1. DyPS4 in I41/acd, interstitial H, in the growth that favours it most: r2SCAN with HSE06 band edges formation energy (EF = Eg/2) 1.28 eV
2. IrPdCuGa in F-43m: r²SCAN heat of formation -0.3 eV atom⁻¹
3. Ba1 Li2 Se2 Sn1 Te2 in Fmm2: r²SCAN lowest Γ-point phonon frequency excluding acoustic modes (imaginary reported as negative) 52.28 1/cm, average ε∞ 5.890, polarization-averaged long-wavelength refractive index 2.427
4. Si, B_Si–Ni_i: HSE (remark: shallow levels aren't counted) highest stable charge state 0 e, most negative thermodynamically stable charge state -1 e
5. Co1 P1 S1 in Pbca, p-type carriers: HSE06 with spin–orbit coupling thermopower at 900 K for a doping level of 1e+18 cm⁻³ 665 μV K⁻¹, thermopower at 900 K for a doping level of 1e+19 cm⁻³ 467 μV K⁻¹, thermopower at 900 K for a doping level of 1e+20 cm⁻³ 273 μV K⁻¹, thermopower at 900 K for a doping level of 1e+21 cm⁻³ 118 μV K⁻¹
6. Pd1 Pt1 Rh1 Sc1 in Pmmm: r²SCAN intensity reflection coefficient at 450 nm 60 %, intensity reflection coefficient at 550 nm 53 %, intensity reflection coefficient at 633 nm 48 %, intensity reflection coefficient at 650 nm 49 %
7. KCuScCl6 in C2: r2SCAN+rVV10 effective density of states at the valence band edge at 300 K 7.4e+20 cm^-3, valence-band separation Ev1 − Ev2 within the VBM spin channel 0.26 eV, energy offset to the valence-band maximum of the other spin channel 0.09 eV
8. VPt in P4/mmm, at 300 K: r²SCAN median mean free path of heat-carrying phonons 31 nm, median phonon group velocity (heat-carrying modes) 2.6 km s⁻¹, τ_median of heat-conducting phonons 12 ps
9. Mg1 Se5 Zn4 in P3m1: r²SCAN εs 9
10. Ga2GeO5 in Cmcm, Fe on Ga's site: r2SCAN with HSE06 band edges (remark: further charges may be stable) (2+/+) double donor level above the valence band 1.19 eV, (2+/+) double donor level below the conduction band 3.36 eV, (+/0) donor level above the valence band 1.69 eV, (+/0) donor level below the conduction band 2.86 eV, (0/−) acceptor level above the valence band 4.03 eV
11. YSc2AgN in P4/mmm: r²SCAN real dielectric function ε1(633 nm) 5.1, optical dielectric constant (imaginary part, 633 nm) 13
12. Co1 Sb3 in Im-3, CB electrons: r2SCAN with spin–orbit coupling (remark: The undoped crystal's own electrons and holes change the coefficient by 10 μV/K or more up to 10¹⁹ per cm³ at 600 K and up to 10²⁰ at 900 K, and the second set's often at heavier doping and lower temperature too. Those values, of which some even have their sign reversed, hang on the gap, and on giving electrons and holes the same relaxation time. HSE06 gives these bands a gap of 0.65 eV) peak τ-scaled power factor σS²/τ at 300 K 39 ×10¹⁰ W/(m K² s), peak τ-scaled power factor σS²/τ at 600 K 62 ×10¹⁰ W/(m K² s), peak τ-scaled power factor σS²/τ at 900 K 83 ×10¹⁰ W/(m K² s)